We ran PBE on Nb2Ir2InSb (space group I-42d) and found that its cell volume (24 atoms) is 484.6 Å³ and its volume per atom is 20.19 Å³.
When Ga₃CrTe₆ (space group P3̄1m) is calculated with r2SCAN+rVV10, the cell volume V (Z = 2) is 600.8 Å³.
When Nb2Ta3 (space group C2/m) is calculated with SevenNet-0 (machine-learned potential), the unit cell volume is 183.1 Å³, the number of formula units Z is 2 and the volume per atom is 18.31 Å³.
We ran OFR2 on MnCoRuSn (space group Pmmm) and found that its volume of the conventional unit cell is 55.89 Å³ and its number of formula units Z is 1.
When Ba₂CaB₂SeS₅ (space group Cm) is calculated with PBEsol, the cell volume (22 atoms) is 521.2 Å³ and the volume per atom is 23.69 Å³.
When KGaSiS₄ (space group I4̄) is calculated with SCAN, the unit cell volume is 346.9 Å³, the number of atoms in the cell is 14 and the volume per atom is 24.78 Å³.
When InGa₂AlO₆ (space group R3) is calculated with SevenNet-l3i5 (machine-learned potential), the cell volume (hexagonal axes) is 314.2 Å³ and the number of formula units Z is 3.
We ran r2SCAN on HfPt₈ (space group I4/mmm) and found that its cell volume is 281.5 Å³ and its number of atoms in the cell is 18.
When AgCu7F12 (space group R-3) is calculated with r2SCAN+U, the unit cell volume (hexagonal axes) is 699.0 Å³, the number of formula units Z is 3 and the volume per atom is 11.65 Å³.
When BiO₂ (space group I4₁/amd) is calculated with r2SCAN, the unit-cell volume (12 atoms) is 210.9 Å³ and the volume per atom is 17.57 Å³.
We ran r2SCAN on CaSiN2 (space group I-42d) and found that its volume of the conventional unit cell (16 atoms) is 191.7 Å³.
When Ag2HgSnTe2S2 (space group C2) is calculated with r2SCAN+rVV10, the unit cell volume is 451.2 Å³ and the number of formula units Z is 2.
When Ti₂LiAl₃ (space group Cmmm) is calculated with PBEsol, the cell volume V (12 atoms) is 187.0 Å³.
When SrCaSnZrO₆ (space group F4̄3m) is calculated with r2SCAN (remark: doubtful), the conventional cell volume is 546.4 Å³ and the number of atoms in the cell is 40.
We ran r2SCAN on Sr2Ag4AlPbGe2 (space group C2) and found that its unit cell volume is 458.7 Å³ and its number of formula units Z is 2.
We ran r2SCAN+rVV10 on MgInGaTe₂Se₂ (space group R3m) and found that its cell volume V (hexagonal axes) is 601.6 Å³, its number of atoms in the cell is 21 and its volume per atom is 28.65 Å³.
We ran PET-OMat-S (machine-learned potential) on Ru₂CoNiSi₈ (space group P2/m) and found that its unit cell volume is 170.2 Å³ and its number of formula units Z is 1.
When Sn₅GeSiC₃ (space group Cm) is calculated with r2SCAN, the cell volume is 404.5 Å³ and the number of atoms in the cell is 20.
We ran r2SCAN+rVV10 on CuNiCoSnS₄ (space group P2₁) and found that its cell volume is 527.4 Å³, its number of formula units Z is 4 and its volume per atom is 16.48 Å³.
When V₄Ga₃Si₅ (space group P1) is calculated with r2SCAN, the unit cell volume is 185.1 Å³ and the number of formula units Z is 1.
We ran r2SCAN on NpF4 (space group C2) and found that its cell volume is 311.2 Å³ and its number of formula units Z is 4.
We ran PBEsol on ScZrRuFe (space group F-43m) and found that its cell volume (Z = 4) is 250.2 Å³.
We ran r2SCAN+rVV10 on Na2AmSe3 (space group C2/m) and found that its volume of the conventional unit cell is 613.7 Å³ and its number of atoms in the cell is 24.
When Hf₂ZrN₄ (space group Cmcm) is calculated with r2SCAN, the conventional cell volume (28 atoms) is 335.4 Å³.